Calculated properties

A15 V3Sb [Pm-3n]
functional: DFT (r2SCAN)
Tc using a Morel–Anderson pseudopotential μ* of 0.10: 2.4 K
Tc using a Morel–Anderson pseudopotential μ* of 0.16: 0.58 K

Sc₃TlB [Pm3̄m]
functional: DFT (r2SCAN)
Tc using a Morel–Anderson pseudopotential μ* of 0.10: 4.5 K
Tc using a Morel–Anderson pseudopotential μ* of 0.16: 1.9 K

Hf₃Se₂ [I4/mmm]
functional: DFT (r2SCAN)
Tc using a Morel–Anderson pseudopotential μ* of 0.10: 0.00 K
Tc using a Morel–Anderson pseudopotential μ* of 0.16: 0.00 K

ordered W₀.₇₅Mo₀.₂₅ [P4/mmm]
functional: DFT (r2SCAN)
Tc using a Morel–Anderson pseudopotential μ* of 0.10: 0.10 K
Tc using a Morel–Anderson pseudopotential μ* of 0.16: 0.00 K